| compound | space group | method | remark | result |
|---|---|---|---|---|
| NaFeF3 | Cmcm | GGA-PBEsol | - | volume of the unit cell (Z = 4) 228.7 Å³ |
| PtAg | P-6m2 | r2SCAN meta-GGA | - | conventional cell volume 32.12 Å³; number of formula units Z 1 |
| TiAl4 | C2/m | EAM (force field) | - | cell volume V (10 atoms) 170.0 Å³ |
| Sr2Ca2Mg2AsP3 | Cm | PET-OMat-S+D3(BJ) (machine-learned potential) | - | unit cell volume (20 atoms) 484.8 Å³; volume per atom 24.24 Å³ |
| Al4Se3S | P3m1 | optB88-vdW | - | unit cell volume 201.4 Å³; number of formula units Z 1 |
| LuBiAl2O6 | P4/mmm | GGA-PBEsol | - | unit cell volume 101.8 Å³; number of atoms in the cell 10 |
| Ca2Pt2Al | C2/c | r2SCAN meta-GGA | - | volume of the conventional unit cell 425.4 Å³; number of formula units Z 4 |
| ordered InP0.5As0.5 | Pm | PET-OMAD-S (machine-learned potential) | - | volume of the unit cell (12 atoms) 321.2 Å³; volume per atom 26.77 Å³ |
| 2H-AgInO2 | - | GGA-PBE | - | conventional cell volume 122.7 Å³; number of formula units Z 2; volume per atom 15.34 Å³ |
| B5N4P | I-4m2 | MACE-MPA-0 (machine-learned potential) | doubtful: it relaxed to a cell whose proportions differ from the given one's by over 8% | cell volume V (20 atoms) 138.8 Å³ |
| MnTaP2 | P-3m1 | GGA-PBE | - | unit cell volume 57.89 Å³; number of atoms in the cell 4 |
| YAg2Al | Fm-3m | SevenNet-l3i5 (machine-learned potential) | - | cell volume 321.5 Å³; number of formula units Z 4; volume per atom 20.09 Å³ |
| Cs2PtF6 | P-3m1 | r2SCAN meta-GGA | - | unit-cell volume (9 atoms) 168.4 Å³ |
| CrCu3 | Fm-3m | AM05 | not the ground state | conventional cell volume 193.2 Å³; number of atoms in the cell 16 |
| MgAu3Al2 | P4/mmm | r2SCAN meta-GGA | - | conventional cell volume 99.36 Å³; number of atoms in the cell 6 |
| KLiLaTaO5 | P4/nmm | r2SCAN meta-GGA | - | volume of the conventional unit cell (Z = 2) 257.2 Å³; volume per atom 14.29 Å³ |
| Ba3SnS4 | R3m | r2SCAN meta-GGA | - | unit-cell volume (hexagonal axes) 769.9 Å³; number of formula units Z 3 |
| Sr3Sc2O5Te | P4/mmm | SevenNet-l3i5 (machine-learned potential) | - | volume of the conventional unit cell 197.4 Å³; number of formula units Z 1; volume per atom 17.94 Å³ |
| ordered Hf0.5Ti0.5N | R-3m | r2SCAN meta-GGA | - | cell volume (hexagonal axes) 127.3 Å³; number of atoms in the cell 12 |
| Zr2Sn | Pnma | r2SCAN meta-GGA | - | cell volume V 268.1 Å³; number of formula units Z 4; volume per atom 22.34 Å³ |
| MgZn2SeTe2 | Imm2 | GGA-PBEsol | - | cell volume 330.1 Å³; number of formula units Z 2; volume per atom 27.50 Å³ |
| MgZrAgTl | F-43m | PET-OMat-S (machine-learned potential) | - | unit-cell volume (Z = 4) 338.8 Å³ |
| Sc2ZrN3 | P6_3/mmc | r2SCAN meta-GGA | - | unit-cell volume (12 atoms) 139.1 Å³ |
| Ba2Sr6Ti5Re3O24 | Cmm2 | r²SCAN+U | - | conventional cell volume 990.4 Å³; number of formula units Z 2; volume per atom 12.38 Å³ |